Calculated properties

At the r²SCAN+rVV10 level, orthorhombic La₅Ge₂C₂ (space group Pnma) shows a cell volume V (Z = 4) of 916.2 Å³. According to r2SCAN meta-GGA, cubic MgZr₃N (magnesium zirconium nitride) (space group Pm3̄m) has a unit cell volume of 92.25 Å³ and a number of formula units Z of 1. At the DFT-LDA level, trigonal NiS₂ (nickel sulfide) (space group P3̄m1) (remark: doubtful: it relaxed to a cell whose proportions differ from the given one's by over 8%) shows a volume of the unit cell of 42.06 Å³ and a number of atoms in the cell of 3. At the LAK level, KLiMgTe2 (space group P3m1) shows a unit cell volume (Z = 1) of 160.9 Å³. At the r2SCAN meta-GGA level, trigonal MgCo₂Zn₃Si₂ (magnesium cobalt zinc silicide) (space group P3m1) shows a unit cell volume of 107.8 Å³ and a number of formula units Z of 1. According to PBEsol+D3(BJ), rhombohedral PbZn₃Se₃Te (space group R3m) has a cell volume V (hexagonal axes, Z = 3) of 627.6 Å³. At the r2SCAN meta-GGA level, rhombohedral Ru₃OsSi₄ (ruthenium osmium silicide) (space group R3̄m) shows a unit-cell volume (hexagonal axes, 24 atoms) of 298.8 Å³. At the DFT (PBE) level, double perovskite Cs₂KInF₆ shows a volume of the conventional unit cell (Z = 4) of 844.7 Å³. At the HSEsol level, rhombohedral Sr₂Zr₇O₁₆ (strontium zirconium oxide) (space group R3̄) shows a unit cell volume (hexagonal axes) of 928.5 Å³ and a number of atoms in the cell of 75. At the DFT-LDA level, Cu shows a unit-cell volume of 43.40 Å³ and a number of atoms in the cell of 4. According to MACE-MPA-0 (machine-learned potential), monoclinic Mg₂Zn₃O₅ (magnesium zinc oxide) (space group Cm) has a unit cell volume (20 atoms) of 246.5 Å³. According to r2SCAN meta-GGA, monoclinic In₃AlN₂P₂ (space group Cm) has a volume of the unit cell of 299.2 Å³, a number of atoms in the cell of 16 and a volume per atom of 18.70 Å³. At the r2SCAN meta-GGA level, triclinic Li₂CaMgAl₂N₄ (space group P1̄) shows a volume of the conventional unit cell (Z = 2) of 214.8 Å³ and a volume per atom of 10.74 Å³. At the PET-OMAD-S (machine-learned potential) level, monoclinic BaNa₂GeSSe₃ (space group Cm) shows a unit cell volume (Z = 2) of 410.8 Å³ and a volume per atom of 25.68 Å³. At the r²SCAN+U level, cubic Cs₂CrF₆ (cesium chromium fluoride) (space group Fm3̄m) shows a volume of the unit cell (Z = 4) of 718.9 Å³ and a volume per atom of 19.97 Å³. According to PET-OMat-S (machine-learned potential), trigonal Hg₂Zn₂S₃Se (space group P3m1) has a conventional cell volume of 194.9 Å³ and a number of formula units Z of 1.